Calculated properties

Q: What does r2SCAN give for Pd3Sn with Ni on 7 of 15 Pd sites and Zn on 2 of 5 Sn sites (remark: it fails the test of stability)?
A: The relative volume change upon formation from the pure elements is -8.84 %, the formation energy is -0.276 eV/atom and the energy with respect to the most stable combination of other phases is 0.10 eV/atom.